We ran r2SCAN on MnCr₂Te₄ (manganese chromium telluride) in Fdd2 and found that its saturation magnetic polarisation Js is 0.72 T and its spin polarization at EF is 98 %. When KNiNp₂S₄ (potassium nickel neptunium sulfide) in Cmcm is calculated with r2SCAN, the saturation magnetic polarisation Js is 0.44 T and the spin polarization at EF is 100 %. When Ce3SbSe2 in P-3m1 is calculated with r2SCAN+rVV10, the saturation magnetic polarisation Js is 0.23 T and the spin polarization at EF is 37 %. We ran r2SCAN on NaEuO₂ (sodium europium oxide) in C2/c and found that its saturation magnetic polarisation Js is 1.21 T and its spin polarization at EF is 100 %. When TlUH₂F₈ in P-1 is calculated with r2SCAN+rVV10, the saturation magnetic polarisation Js is 0.066 T. We ran r2SCAN+U on MnCrTi(PO4)3 in R3c and found that its saturation magnetic polarisation Js is 0.11 T. When Rb₂Li₂BaF₇ (rubidium lithium barium fluoride) in I4/mmm is calculated with r2SCAN, the saturation magnetic polarisation Js is 0.066 T and the spin polarization at EF is -100 %. When FePd6Te in P4/mmm is calculated with r2SCAN, the saturation magnetic polarisation Js is 0.42 T and the spin polarization at EF is -50 %. When NbNiZn2 in P4/mmm is calculated with r2SCAN, the saturation magnetic polarisation Js is 0.028 T and the spin polarization at EF is -2 %. When m = 4 monophosphate tungsten bronze W₂O₄(PO₄) is calculated with r2SCAN+U, the saturation magnetic polarisation Js is 0.076 T and the spin polarization at EF is 100 %. We ran r2SCAN on Zr₅Co₆Zn intermetallic in Immm and found that its saturation magnetic polarisation Js is 0.27 T and its spin polarization at EF is 63 %. When Ra₂CuCl₆ (radium copper chloride) in P2₁/c is calculated with r2SCAN+rVV10, the saturation magnetic polarisation Js is 0.045 T. We ran r2SCAN on La2Si3 in Cmcm and found that its saturation magnetic polarisation Js is 0.019 T and its spin polarization at EF is -25 %. We ran r2SCAN+rVV10 on NaIn₂PuI₆ (sodium indium plutonium iodide) in R3 and found that its saturation magnetic polarisation Js is 0.14 T. We ran r2SCAN+rVV10 on Cs₂LiCeAt₆ in Fm-3m and found that its saturation magnetic polarisation Js is 0.025 T. We ran r2SCAN on VCrMnIr intermetallic in F-43m and found that its saturation magnetic polarisation Js is 0.62 T and its spin polarization at EF is 83 %. When Fe7PtN2 in Fm-3m is calculated with r2SCAN, the saturation magnetic polarisation Js is 2.04 T and the spin polarization at EF is -46 %. We ran r2SCAN on Mg₂FeCoGe₂ (magnesium iron cobalt germanide) in Ibam and found that its saturation magnetic polarisation Js is 0.12 T and its spin polarization at EF is 39 %. When TiCoIr₆ intermetallic in Fm-3m is calculated with r2SCAN, the saturation magnetic polarisation Js is 0.00 T and the absolute value of the spin polarization at EF is 0.00 %. When V₂IrPt₅ intermetallic in Amm2 is calculated with r2SCAN, the saturation magnetic polarisation Js is 0.074 T and the spin polarization at EF is 21 %. When Rb₃Ca(AsO₄)₂ in C2/m is calculated with r2SCAN, the saturation magnetic polarisation Js is 0.049 T. When Co₃Ir intermetallic in I4/mmm is calculated with r2SCAN, the saturation magnetic polarisation Js is 1.65 T and the spin polarization at EF is -68 %. When NaAgPuBr₅ (sodium silver plutonium bromide) in C2/c is calculated with r2SCAN+U, the saturation magnetic polarisation Js is 0.21 T. When Na₂NiSi₄O₁₀ in P-1 is calculated with r2SCAN+U, the saturation magnetic polarisation Js is 0.11 T. We ran r2SCAN on Ni₃Rh₃Pt₂ intermetallic in Pmmm and found that its saturation magnetic polarisation Js is 0.65 T and its spin polarization at EF is -29 %. We ran r2SCAN+rVV10 on Na3PaPu3Se8 in R-3m and found that its saturation magnetic polarisation Js is 0.44 T. When BaMnRuO₆ (barium manganese ruthenium oxide) in P312 is calculated with r2SCAN+U, the saturation magnetic polarisation Js is 0.091 T. When Ba₆Pd₂N (barium palladium nitride) in P2₁/c is calculated with r2SCAN, the saturation magnetic polarisation Js is 0.011 T. We ran r2SCAN+U on ZnTiW(PO₄)₃ in R3c and found that its saturation magnetic polarisation Js is 0.15 T. When Ag₂MgSbSe₄ in I-4 is calculated with r2SCAN+rVV10, the saturation magnetic polarisation Js is 0.029 T and the spin polarization at EF is 20 %. We ran r2SCAN on Sc4Fe7Ge6 in Im-3m and found that its saturation magnetic polarisation Js is 0.39 T and its spin polarization at EF is -2 %. We ran r2SCAN+U on Co₄AmO₈ (cobalt americium oxide) in C2/m and found that its saturation magnetic polarisation Js is 0.40 T and its spin polarization at EF is 90 %.